Computed values

formula  symmetry  system  functional  remark  result
MgNb2O4  #57  negative charge carriers (e⁻)  HSE06+SOC  -  Seebeck coefficient at 900 K (doping 1e+18 per cm³) -764 μV/K; Seebeck coefficient at 900 K (doping 1e+19 per cm³) -566 μV/K; Seebeck coefficient at 900 K (doping 1e+20 per cm³) -368 μV/K; Seebeck coefficient at 900 K (doping 1e+21 per cm³) -176 μV/K
Ag5BiF8  #119  valence-band holes  r2SCAN+SOC  The holes are so heavy that they may hop rather than move in bands, which the calculation assumes  Seebeck coefficient at 900 K (doping 1e+18 per cm³) 841 μV/K; Seebeck coefficient at 900 K (doping 1e+19 per cm³) 644 μV/K; Seebeck coefficient at 900 K (doping 1e+20 per cm³) 446 μV/K; Seebeck coefficient at 900 K (doping 1e+21 per cm³) 245 μV/K
ordered Hf0.5Zr0.5O2  #4  negative charge carriers (e⁻)  r2SCAN+SOC  -  Seebeck coefficient at 900 K (doping 1e+18 per cm³) -850 μV/K; Seebeck coefficient at 900 K (doping 1e+19 per cm³) -651 μV/K; Seebeck coefficient at 900 K (doping 1e+20 per cm³) -453 μV/K; Seebeck coefficient at 900 K (doping 1e+21 per cm³) -257 μV/K
K2PdAs2  #63  valence-band holes  r2SCAN+SOC  The undoped crystal's own electrons and holes change the coefficient by 10 μV/K or more up to 10¹⁸ per cm³ at 600 K and up to 10¹⁹ at 900 K, and the second set's often at heavier doping and lower temperature too. Those values hang on the gap, and on giving electrons and holes the same relaxation time. r2SCAN usually makes a gap too narrow. HSE06 gives these bands a gap of 1.53 eV  Seebeck coefficient at 900 K (doping 1e+18 per cm³) 140 μV/K; Seebeck coefficient at 900 K (doping 1e+19 per cm³) 412 μV/K; Seebeck coefficient at 900 K (doping 1e+20 per cm³) 312 μV/K; Seebeck coefficient at 900 K (doping 1e+21 per cm³) 105 μV/K
LaBiO4  #88  valence-band holes  r2SCAN+SOC  -  Seebeck coefficient at 900 K (doping 1e+18 per cm³) 862 μV/K; Seebeck coefficient at 900 K (doping 1e+19 per cm³) 668 μV/K; Seebeck coefficient at 900 K (doping 1e+20 per cm³) 470 μV/K; Seebeck coefficient at 900 K (doping 1e+21 per cm³) 273 μV/K
LiGaO2  Pna21  electrons  r2SCAN+SOC  -  Seebeck coefficient at 900 K (doping 1e+18 per cm³) -525 μV/K; Seebeck coefficient at 900 K (doping 1e+19 per cm³) -328 μV/K; Seebeck coefficient at 900 K (doping 1e+20 per cm³) -149 μV/K
SrCaB5O9Cl·H2O  #1  valence-band holes  HSE06+SOC  -  Seebeck coefficient at 900 K (doping 1e+18 per cm³) 789 μV/K; Seebeck coefficient at 900 K (doping 1e+19 per cm³) 590 μV/K; Seebeck coefficient at 900 K (doping 1e+20 per cm³) 392 μV/K; Seebeck coefficient at 900 K (doping 1e+21 per cm³) 192 μV/K
PbSnTe2  #123  valence-band holes  r2SCAN+SOC  The undoped crystal's own electrons and holes change the coefficient by 10 μV/K or more up to 10¹⁹ per cm³ at 300 K, up to 10¹⁹ at 600 K and up to 10²⁰ at 900 K, and the second set's often at heavier doping and lower temperature too. Those values hang on the gap, and on giving electrons and holes the same relaxation time. r2SCAN usually makes a gap too narrow. HSE06 gives these bands a gap of 0.04 eV  Seebeck coefficient at 900 K (doping 1e+19 per cm³) 65 μV/K; Seebeck coefficient at 900 K (doping 1e+20 per cm³) 177 μV/K; Seebeck coefficient at 900 K (doping 1e+21 per cm³) 104 μV/K
glaserite-type K3YV2O8  -  negative charge carriers (e⁻)  HSE06+SOC  -  Seebeck coefficient at 900 K (doping 1e+18 per cm³) -762 μV/K; Seebeck coefficient at 900 K (doping 1e+19 per cm³) -564 μV/K; Seebeck coefficient at 900 K (doping 1e+20 per cm³) -366 μV/K; Seebeck coefficient at 900 K (doping 1e+21 per cm³) -178 μV/K
HfSiTe  #129  negative charge carriers (e⁻)  HSE06+SOC  -  Seebeck coefficient at 900 K (doping 1e+18 per cm³) -3 μV/K; Seebeck coefficient at 900 K (doping 1e+19 per cm³) -3 μV/K; Seebeck coefficient at 900 K (doping 1e+20 per cm³) -3 μV/K
Cu2InGaS4  #121  negative charge carriers (e⁻)  HSE06+SOC  -  Seebeck coefficient at 900 K (doping 1e+18 per cm³) -423 μV/K; Seebeck coefficient at 900 K (doping 1e+19 per cm³) -233 μV/K; Seebeck coefficient at 900 K (doping 1e+20 per cm³) -94 μV/K
MgCdSeS  #160  valence-band holes  r2SCAN+SOC  -  Seebeck coefficient at 900 K (doping 1e+18 per cm³) 662 μV/K; Seebeck coefficient at 900 K (doping 1e+19 per cm³) 464 μV/K; Seebeck coefficient at 900 K (doping 1e+20 per cm³) 274 μV/K; Seebeck coefficient at 900 K (doping 1e+21 per cm³) 124 μV/K
ilmenite-type CuVO3  #148  negative charge carriers (e⁻)  HSE06+SOC  -  Seebeck coefficient at 900 K (doping 1e+18 per cm³) -699 μV/K; Seebeck coefficient at 900 K (doping 1e+19 per cm³) -663 μV/K; Seebeck coefficient at 900 K (doping 1e+20 per cm³) -467 μV/K; Seebeck coefficient at 900 K (doping 1e+21 per cm³) -270 μV/K
NbO2  P2/c  electrons  r2SCAN+SOC  The undoped crystal's own electrons and holes change the coefficient by 10 μV/K or more up to 10²¹ per cm³ at 300 K, up to 10²¹ at 600 K and up to 10²¹ at 900 K, and the second set's often at heavier doping and lower temperature too. Those values, of which some even have their sign reversed, hang on the overlap, and on giving electrons and holes the same relaxation time. r2SCAN can close a real gap  Seebeck coefficient at 900 K (doping 1e+18 per cm³) -5 μV/K; Seebeck coefficient at 900 K (doping 1e+19 per cm³) -6 μV/K; Seebeck coefficient at 900 K (doping 1e+20 per cm³) -7 μV/K; Seebeck coefficient at 900 K (doping 1e+21 per cm³) -22 μV/K
celestine (SrSO4)  -  negative charge carriers (e⁻)  r2SCAN+SOC  -  Seebeck coefficient at 900 K (doping 1e+18 per cm³) -544 μV/K; Seebeck coefficient at 900 K (doping 1e+19 per cm³) -348 μV/K; Seebeck coefficient at 900 K (doping 1e+20 per cm³) -164 μV/K
Hf2TiPd4As4  #6  negative charge carriers (e⁻)  HSE06+SOC  -  Seebeck coefficient at 900 K (doping 1e+18 per cm³) 13 μV/K; Seebeck coefficient at 900 K (doping 1e+19 per cm³) 12 μV/K; Seebeck coefficient at 900 K (doping 1e+20 per cm³) 2 μV/K; Seebeck coefficient at 900 K (doping 1e+21 per cm³) -48 μV/K